First-principles data

[ensemble Monte Carlo (on r²SCAN's valleys corrected by HSE06, with an input set by hand)] Cu4TiS4 (I-42m), bands: hse06, direction: fastest, kelvin: 300, field: 100, length: 50, mass: 2 (remark: with an input chosen by hand, with imaginary phonons left out): electron mobility along the field by Monte Carlo = 16 cm²/(V s)
[ensemble Monte Carlo (on r²SCAN's valleys corrected by HSE06)] SrCa3O4 (Pm-3m): electron mobility along the field by Monte Carlo = 60 cm²/(V s), mean energy of electrons at 300 kV/cm = 0.056 eV, mean velocity of electrons over their first 50 nm at 300 kV/cm = 0.832 10⁷ cm/s, drift velocity of electrons at 300 kV/cm = 0.85 10⁷ cm/s